Simulation summary

Task: estimate the r²SCAN result for ordered Hg₀.₂₅Cd₀.₂₅Zn₀.₅Te₀.₂₅Se₀.₇₅ (space group Pm).
Answer: unit cell volume 436.9 Å³ and number of atoms in the cell 16

Task: estimate the rev-vdW-DF2 result for ordered GeS₀.₅Se₀.₅ (space group P2₁/m).
Answer: unit cell volume 177.5 Å³ and number of atoms in the cell 8